Computed values

Formula	Symmetry	Case	Theory	Result
monoclinic Ge3As2P	C2/m	-	r2SCAN+rVV10	net moment 0.00 μB per atom
rhombohedral K8HBr3Cl4	R-3m	-	r2SCAN+rVV10	hole mass (in the ab plane) 16 m_e
rhombohedral scandium tungsten nitride (ScWN3)	R3c	antisite scandium on the tungsten sublattice	HSE	transition level above valence band (+3/-3) 1.32 eV; transition level below conduction band (+3/-3) 1.12 eV
orthorhombic TaRuIrCu intermetallic	Pmmm	-	SCAN+rVV10	density of states within about 0.2 eV of the Fermi level 0.848 states/eV per atom; mean Fermi velocity 2.932 10⁵ m/s